Computed values

- cubic Ca$_{6}$IrMg$_{2}$ (Fm$\bar{3}$m): DFT-r2SCAN unit cell volume (36 atoms) 1266 Å³
- cubic Bi$_{3}$FeO (Pm$\bar{3}$m): MACE-MPA-0 (machine-learned potential) (remark: not the ground state) unit cell volume (Z = 1) 125.1 Å³
- orthorhombic O$_{4}$SiSr$_{2}$ (Fddd): DFT-PBEsol unit cell volume (56 atoms) 834.7 Å³
- tetragonal Al$_{4}$MgSc$_{5}$ (P4/mmm): DFT-r2SCAN unit cell volume 198.8 Å³, number of atoms in the cell 10
- MgPd3Pt2 (P-3m1): DFT-HSE06 unit cell volume 91.48 Å³, number of atoms in the cell 6, volume per atom 15.25 Å³
- cubic HfTa$_{2}$ (Fd$\bar{3}$m): DFT-PBEsol unit cell volume 464.9 Å³, number of atoms in the cell 24
- triclinic CdPSb (P1): SG4 unit cell volume (Z = 2) 152.3 Å³
- HgV2O6 (C2/m): PET-OMat-S (machine-learned potential) unit cell volume 281.5 Å³, number of atoms in the cell 18
- orthorhombic BFeRh$_{2}$ (Pnma): DFT-r2SCAN unit cell volume (16 atoms) 190.2 Å³
- ZrV3C2N2 (Pmmm): DFT-PBEsol unit cell volume 76.17 Å³, number of formula units Z 1
- triclinic Ba$_{16}$BeI$_{48}$Mn$_{7}$ (P$\bar{1}$): r2SCAN+U+rVV10 unit cell volume (Z = 1) 2861 Å³
- zinc-blende CdSe (F-43m): DFT (LDA) unit cell volume (Z = 4) 217.8 Å³
- TiGe (Pnma): DFT-PBEsol unit cell volume 124.9 Å³, number of atoms in the cell 8
- orthorhombic Cl$_{4}$Fr$_{3}$K (Cmmm): LAK unit cell volume 661.1 Å³, number of atoms in the cell 16, volume per atom 41.32 Å³
- tetragonal CuIr (P4/mmm): DFT-r2SCAN unit cell volume 26.06 Å³, number of formula units Z 1
- trigonal AlGaNP (P3m1): DFT (LDA) unit cell volume 117.1 Å³, number of formula units Z 2
- cubic AuPd$_{6}$Pt (Fm$\bar{3}$m): WC unit cell volume 480.9 Å³, number of formula units Z 4, volume per atom 15.03 Å³
- tetragonal GeHf$_{2}$O$_{16}$Si$_{3}$Zr$_{2}$ (P$\bar{4}$m2): SevenNet-0 (machine-learned potential) unit cell volume 273.0 Å³, number of atoms in the cell 24
- monoclinic Ge$_{2}$O$_{8}$SiSn (P2/m): MACE-MPA-0+D3(BJ) (machine-learned potential) unit cell volume 117.9 Å³, number of formula units Z 1
- hexagonal SiSrZn (P6$_{3}$/mmc): DFT-r2SCAN unit cell volume 286.8 Å³, number of formula units Z 4
- monoclinic HO$_{8}$Rb$_{3}$Se$_{2}$ (C2/c): DFT-r2SCAN unit cell volume (Z = 4) 961.5 Å³
- K2S (Fm-3m): DFT (LDA) unit cell volume (Z = 4) 373.3 Å³
- trigonal HfSe$_{2}$SnTe$_{2}$ (P$\bar{3}$m1): rVV10 unit cell volume (Z = 1) 179.7 Å³
- tetragonal KNiP (P4/nmm): DFT-r2SCAN unit cell volume (6 atoms) 156.8 Å³, volume per atom 26.13 Å³